Calculated properties

Crystal & Space group & Method & Result \\
\hline
Nb$_3$Ge$_2$Sn & P3m1 & LDA & volume of the unit cell (Z = 2) 251.2 Å³; volume per atom 20.94 Å³ \\
ThSnS$_3$ & P2$_1$/m & MS1 & volume of the unit cell (10 atoms) 253.8 Å³ \\
BaSrTiSnO6 & F-43m & MACE-MPA-0 (machine-learned potential) & volume of the unit cell 535.2 Å³; number of atoms in the cell 40 \\
Ti$_2$NbN$_3$ & Immm & PBE & volume of the unit cell 120.1 Å³; number of formula units Z 2 \\